{"formula": "triclinic GeNbCl5F3", "sg": "#2", "xc": "G0W0 with the Bethe-Salpeter equation (from r2SCAN)", "calculated optical gap by G0W0 and the Bethe-Salpeter equation [eV]": 1.05, "energy of the lowest direct exciton by G0W0 and the Bethe-Salpeter equation [eV]": 1.05, "binding energy of the lowest singlet exciton on G0W0's levels [eV]": 2.59}
{"formula": "wolframite InTaO4", "sg": "#13", "xc": "G0W0 with the Bethe-Salpeter equation (from r2SCAN)", "remark": "estimated for the indirect exciton, with the direct one at 5.34 eV", "calculated optical gap by G0W0 and the Bethe-Salpeter equation [eV]": 5.13}
{"formula": "tetragonal BiMgSbO6", "sg": "#102", "xc": "G0W0 with the Wannier-Mott model (from r2SCAN)", "remark": "with the binding by the Wannier-Mott model", "calculated optical gap by G0W0 and the Bethe-Salpeter equation [eV]": 2.04, "energy of the lowest direct exciton by G0W0 and the Bethe-Salpeter equation [eV]": 2.04}